Simulation summary

## W₂BaP₂ (P6̄m2)
DFT (r2SCAN) results
magnetic moment: 0.00 μB per formula unit

## OF (C2)
r2SCAN+rVV10 results
total magnetic moment: 0.00 μB per formula unit

## Li2MgSiS4 (Pmn21)
DFT (r2SCAN) results
magnetic moment per formula unit: 0.00 μB

## GaSc (Cmcm)
DFT-PBE results
total magnetic moment: 0.00 μB per formula unit

## Ni₄CoPd₂ (Imm2)
DFT (r2SCAN) results
remark: another spin order may be lower
magnetic moment: 5.71 μB per formula unit

## WNb₂TiBa₂O₁₂ (P1)
r2SCAN+rVV10 results
total spin moment: 0.00 μB/formula unit

## Nb₂SbS₂ (P2₁/m)
DFT (r2SCAN) results
net magnetic moment: 0.00 μB per formula unit

## PdIF (Pca2₁)
r2SCAN+rVV10 results
total spin moment: 0.00 μB per formula unit

## CrZrMg₂N₄ (P2/m)
hybrid DFT (HSE06) results
remark: another spin order may be lower
magnetic moment: 2.0 μB/formula unit

## ErPSe₄ (I4₁/amd)
r2SCAN+SOC results
remark: another spin order may be lower
total spin moment: 2.86 μB/formula unit

## V₃Sc₂O₈ (P1̄)
r2SCAN+U results
magnetic moment: 0.00 μB per formula unit

## Sr₂LiGe₃ (P6/mmm)
DFT (r2SCAN) results
total magnetic moment per formula unit: 0.00 μB

## PtPdAs (P6̄2m)
DFT (r2SCAN) results
magnetic moment: 0.00 μB per formula unit

## Ga₃Ba₈ (P1̄)
DFT-PBEsol results
total magnetic moment: 0.00 μB per formula unit

## Cr₂NdBaO₆ (Fm3̄m)
DFT-PBE results
remark: 4f moments left out
total magnetic moment: 0.00 μB/formula unit

## ZnRuLaSr₃O₈ (Amm2)
hybrid DFT (HSE06) results
remark: other calculations of this phase find no net moment
net moment: 3.00 μB per formula unit

## HfRb₂F₆ (P3̄m1)
DFT (r2SCAN) results
total magnetic moment per formula unit: 0.00 μB

## KAc2O2N (P-3m1)
PBE0 results
total spin moment per formula unit: 0.00 μB

## LaNiAl2 (Cmmm)
DFT-PBEsol results
net magnetic moment: 0.00 μB per formula unit

## kesterite SnBeCu₂Se₄
r2SCAN+rVV10 results
net moment: 0.00 μB per formula unit

## VMg₃O₄ (Cmmm)
r2SCAN-L results
remark: not the ground state
total magnetic moment: 3.00 μB per formula unit

## FeNi8Cu6 (P-3m1)
DFT (r2SCAN) results
remark: the magnetic order is undecided
magnetic moment per formula unit: 0.00 μB

## Ca₂LiIBr₂ClF (P1̄)
r2SCAN+rVV10 results
magnetic moment: 0.00 μB/formula unit

## FeSc₅S₆ (P3̄1m)
rev-vdW-DF2 results
remark: not the ground state
magnetic moment: 2.00 μB per formula unit

## Ni₃Co₃Fe₂ (P4̄m2)
SCAN results
remark: another spin order may be lower
net magnetic moment: 13.02 μB per formula unit

## PtFeTe₃ (Pc)
DFT (r2SCAN) results
net magnetic moment: 0.00 μB/formula unit

## Sr₂NCl (R3̄m)
DFT (r2SCAN) results
magnetic moment per formula unit: 0.00 μB

## FeRuO4 (P2/c)
DFT (r2SCAN) results
total magnetic moment: 2.00 μB per formula unit

## InScAg₂S₄ (P3m1)
r2SCAN+rVV10 results
total magnetic moment per formula unit: 0.00 μB

## Zr₆GeBiN₂ (Pmmn)
DFT-PBEsol results
net magnetic moment: 0.00 μB/formula unit

## CsI (Fm-3m)
r2SCAN+rVV10 results
total spin moment: 0.00 μB per formula unit

## NpB₆ (Pm3̄m)
DFT (r2SCAN) results
total magnetic moment: 0.00 μB/formula unit